Computed values

Crystal & Space group & observed & Theory & Result \\
\hline
Ge2 Mn1 O7 Sr2 & P$\bar{4}$2$_1$m & - & r²SCAN & ρ 4.44 g/cc; decomposition energy (negative if stable) 2 meV/atom; cohesive energy per atom 5.29 eV atom⁻¹ \\
Au1 Li2 Pt1 & Fm$\bar{3}$m & - & r2SCAN+rVV10 & ρ 12.88 g/cc; decomposition energy (negative if stable) 56 meV/atom; cohesive energy per atom 3.78 eV atom⁻¹; D(E$_F$) 0.19 per eV per atom \\
yttrium orthoaluminate & Pnma & density 5.37 g/cm³ (perovskite, single crystal) & LDA & ρ 5.53 g/cc \\
Lu1 Na5 O16 W4 & C2/m & - & r²SCAN & ρ 5.61 g/cc; decomposition energy (negative if stable) 82 meV/atom; cohesive energy per atom 5.78 eV atom⁻¹ \\